Calculated properties

Task: estimate the SevenNet-l3i5 (machine-learned potential) result for AlSi2Y (P-3m1, #164).
Answer: conventional cell volume (Z = 2) 158.9 Å³

Task: estimate the CHGNet 0.3.0 (machine-learned potential) result for AsCuF4 (Cmmm, #65).
Answer: cell volume (12 atoms) 168.3 Å³

Q: What does r²SCAN+D4 give for F3NpO (R3m, #160)?
A: The cell volume (hexagonal axes, 15 atoms) is 238.9 Å³.

Task: estimate the PBE result for Al2Ru (I4/mmm, #139).
Answer: unit cell volume (6 atoms) 84.03 Å³

Q: What does r²SCAN+rVV10 give for HN2P (P212121, #19)?
A: The volume of the conventional unit cell is 151.8 Å³, the number of formula units Z is 4 and the volume per atom is 9.490 Å³.

Task: estimate the r2SCAN result for Pd13Ge2 (P-1).
Answer: cell volume (15 atoms) 224.1 Å³

Q: What does r2SCAN give for CuLi4O4Zn (Pmm2, #25)?
A: The unit-cell volume is 189.4 Å³ and the number of formula units Z is 2.

Q: What does r2SCAN give for AgAl3 (P4/nmm, #129)?
A: The volume of the conventional unit cell (8 atoms) is 130.2 Å³.

Q: What does PBE give for PbGa (I-4m2)?
A: The unit cell volume is 105.7 Å³ and the number of atoms in the cell is 4.

Q: What does r²SCAN+rVV10 give for Sb10Se3 (R-3m)?
A: The unit cell volume (hexagonal axes) is 1149 Å³ and the number of atoms in the cell is 39.

Task: estimate the PBE result for MgMoN2 (P63/mmc).
Answer: unit cell volume 78.40 Å³ and number of formula units Z 2

Q: What does PBEsol give for HfZrIr6B (F-43m)?
A: The unit cell volume (36 atoms) is 515.9 Å³.